First-principles data

Within r²SCAN, orthorhombic BaCu₂Si (Cmcm) is found to have a mean Bader charge on barium atoms of 1.13 e, a mean Bader charge on copper atoms of -0.40 e and a mean Bader charge on silicon atoms of -0.33 e.